Calculated properties

| compound | space group | case | functional | remark | result | experimental value |
|---|---|---|---|---|---|---|
| Zr7Ni4As8 | Pm | - | DFT-r2SCAN | - | volume 18 Å^3/atom | - |
| C12H16AgBF4N4O2 | P-4, tetragonal | - | r²SCAN and r²SCAN+rVV10 | - | maximum polar-mode LO frequency ωLO 3100 1/cm | - |
| CrMn6O7 | C2/m, monoclinic | - | r²SCAN+U | - | compression modulus 153 GPa | - |
| Ru2TaZrSi2 | Pm, monoclinic | - | DFT-r2SCAN | - | shortest Ru–Si distance 2.42 Å; shortest Ta–Si distance 2.66 Å; shortest Zr–Si distance 2.72 Å | - |
| Pb2RbBr5 | I4/mcm, tetragonal | - | B3LYP | - | formation energy -1.3 eV per atom | - |
| In2AsSe | R-3m, rhombohedral | - | DFT-r2SCAN | - | mean imaginary dielectric constant ε₂ due to interband transitions at wavelengths of 800 to 2500 nm 6.4 | - |
| ZrHf2N4 | Cmcm, orthorhombic | Zr 3d, reference: zirconium, in space group 194 | DFT-r2SCAN | - | core-level binding energy referenced to the VBM 180.10 eV; ΔBE 1.30 eV; initial-state contribution to the binding energy shift 0.12 eV; core-hole screening contribution to the binding energy shift 1.17 eV | - |
| NbLaCa2O6 | Pc, monoclinic | O vacancy, 2a site at x = 0.39, y = 0.43, z = 0.19, growth conditions giving the lowest defect formation energy | r²SCAN with HSE06 band edges | further charges may be stable | ΔHf (EF = E_VBM + Eg/2) -0.51 eV | - |
| amarantite Fe2O(SO4)2·7H2O | - | - | r²SCAN+U+rVV10 shifted to the HSE06 gap | - | n(0) 1.61; ε_inf 2.60; index of refraction n for 589 nm light 1.64; long-wavelength Δn 0.072; refractive-index anisotropy at 589 nm 0.085; Abbe no. 28 | refractive index 1.598 (amarantite, at 589 nm, middle principal value) |
| MoNbZr | Imma, orthorhombic | - | DFT-PBEsol | - | bulk resistivity at room temperature 21 micro-ohm cm | - |
| tetragonal Ba2PbO4(110) on a TiO2(110) (P42/mnm) substrate | - | - | r²SCAN+rVV10 with HSE06 band edges | - | valence band step from the substrate to the film 0.191 eV; conduction band step from the substrate to the film -0.774 eV | - |
| amorphous B19.5Si19.5O47N14 | - | - | DFT-r2SCAN | a learned potential made the glass | static k value 4.310 | - |
| Ga4Ir5Ti | P4/mmm, tetragonal | - | DFT-r2SCAN | - | EFG tensor eigenvalue Vzz for Ti 1.94 ×10²¹ V/m²; EFG asymmetry parameter η at the Ti site 0.00; magnitude of the Ti quadrupole coupling constant 11.6 MHz; highest zero-field quadrupole resonance frequency of the Ti nuclei 2.48 MHz | - |
| Zn4MgO5 | R-3m, rhombohedral | - | SevenNet-0 (machine-learned potential) | without LO-TO splitting | top zone-centre optical mode 557 1/cm | - |
| fcc Pd(111) on tetragonal MgF2(101) | - | - | r²SCAN+rVV10 | - | shortest interatomic distance across the interface 2.36 Å; interface dipole 0.28 eV | - |
| P-421m BaSe3(001) on Fm-3m SrO(100) | - | - | r²SCAN+rVV10 with HSE06 band edges | - | valence band step from the substrate to the film -0.201 eV; conduction band step from the substrate to the film -3.12 eV | - |
| FeSi4P4 | P1, triclinic | P vacancy, 1a site at x = 0.76, y = 0.64, z = 0.56, growth conditions giving the lowest defect formation energy | r²SCAN with HSE06 band edges | further charges may be stable | E_form at the VBM (q = +1) 1.67 eV; E_form at the VBM (q = 0) 2.96 eV; E_form at the VBM (q = -1) 4.41 eV; E_form at the VBM (q = -2) 6.14 eV; E_form at the VBM (q = -3) 8.16 eV | - |
| monazite-type VLaO4 | - | - | DFT-r2SCAN | - | energy above the convex hull 10 meV/atom; cohesive energy (E_coh) 6.60 eV per atom; theoretical density 5.04 g/cm3 | - |
| SnSr2S4 | Cmmm, orthorhombic | - | r²SCAN+rVV10 shifted to the HSE06 gap | - | n(0) 2.20; ε_inf 4.83; index of refraction n for 589 nm light 2.39; long-wavelength Δn 0.098; refractive-index anisotropy at 589 nm 0.063; lowest photon energy with direct absorption coefficient α_dir ≥ 1 μm⁻¹ 2.15 eV | - |
| V2TaZrGe2 | P4mm, tetragonal | Ti on the Zr site, on 1 of 4 sublattice sites | mBEEF | - | near-Fermi-level density of states (DOS, window half-width ≈ 0.4 eV) 0.463 states/eV per atom | - |
| Sn16Co4Ba3 | I4/mmm, tetragonal | - | DFT-r2SCAN | - | magnetic moment per atom 0.0 μB/atom | - |
| GaAlIn4N6 | Pm, monoclinic | uniaxial ε_[100] = +2%, ε⊥ = 0 | DD-r²SCANH | - | calculated Eg (direct) 1.306 eV | - |
| podlesnoite (BaCa2C2O6F2) | - | (110) slab, O-terminated, with C beneath, from the bulk band edges | DFT-r2SCAN | - | surface electron affinity (EA) 0.6 eV | - |
| SnGaInAu3 | P21/m, monoclinic | neutral Sn-on-Ga antisite, 24-atom supercell, elemental reference states | r²SCAN+SOC | doubtful: it includes the strain energy of another functional's geometry | ΔEf 0.4 eV | - |
| Pu2LiKTe4 | Cmcm, orthorhombic | - | r²SCAN+rVV10 | - | energy above the convex hull 16 meV/atom; cohesive energy (E_coh) 3.87 eV per atom; theoretical density 6.48 g/cm3; spin-orbit-corrected formation energy per atom -1.346 eV per atom | - |
| UNTe | P4/nmm, tetragonal | - | DFT-r2SCAN | - | modulus of rigidity 28.1 GPa; elastic modulus (E) 68.4 GPa; Poisson's ratio 0.22; theoretical density 9.60 g/cm3; bulk modulus (K) 20.1 GPa; universal elastic anisotropy (AU) 5.8 | density 10.24 g/cm³ (PbFCl type, measured directly, not X-ray density, direct density measurement) |
| CaCdSnF6 | P312 | - | r²SCAN shifted to the HSE06 gap | - | lowest photon energy with direct absorption coefficient α_dir ≥ 1 μm⁻¹ 4.55 eV; calculated E_onset − Eg 0.16 eV; lowest photon energy with direct absorption coefficient α_dir ≥ 10 μm⁻¹ 4.86 eV; absorption coefficient at 589 nm from direct transitions 0.00 per μm; ideal solar cell efficiency η (thickness L = 0.5 μm, direct absorption) 0.0 % | - |
| NiMnS4 | Imma | - | DFT-r2SCAN | - | EFG tensor eigenvalue Vzz for Ni -0.46 ×10²¹ V/m²; EFG asymmetry parameter η at the Ni site 0.19; magnitude of the Ni quadrupole coupling constant 1.79 MHz; highest zero-field quadrupole resonance frequency of the Ni nuclei 0.901 MHz; EFG tensor eigenvalue Vzz for Mn -1.02 ×10²¹ V/m²; EFG asymmetry parameter η at the Mn site 0.94 | - |
| Pt5Rh2Ni5 | C2/m, monoclinic | - | DFT-r2SCAN | - | elastic modulus c44 133 GPa; elastic modulus c55 113 GPa; elastic modulus c66 131 GPa; elastic modulus c15 0.2 GPa; elastic modulus c25 6.8 GPa; elastic modulus c35 -0.6 GPa | - |
| Al3NiSc3Ge2 | P-62m, hexagonal | - | DFT-r2SCAN | - | compression modulus 108 GPa | - |
| SrPt2Au10 | Fmmm | - | DFT-r2SCAN | - | R at λ = 450 nm 50 %; R at λ = 550 nm 56 %; R at λ = 633 nm 59 %; R at λ = 650 nm 60 % | - |
| SnNa8Sb4 | Fd-3m, cubic | - | r²SCAN+rVV10 | - | compression modulus 22 GPa | - |